First-principles data

* a-As₄₀Ge₃₀Se₃₀: r2SCAN+rVV10 (remark: a learned potential made the glass; this method failed its lab check; its conductivities tend to be low) Allen–Feldman κ at 600 K 0.188 W/mK
* ordered Ta₀.₅Nb₀.₅Pt (C2/m, no. 12): PET-OMAD-S (machine-learned potential) atomic volume 15.9 Å³ per atom
* CaLa₂As₃ (P3̄m1, no. 164): r2SCAN+rVV10 L* (CIELAB colour) 55, a* 6, CIE b* -6, chroma (C*_ab) 8
* V₂Ni₉Zn (P4/mmm, no. 123): r2SCAN free-carrier plasma energy without interband screening 2.06 eV, unscreened plasma energy (minimum over polarisation directions) 1.89 eV, energy of the lowest plasmon mode 12.12 eV, negative of the ratio of the real to the imaginary part of the permittivity at 633 nm 0.24, α_s (opaque sample) 31 %, daylight transmission at 10 nm thickness 10 %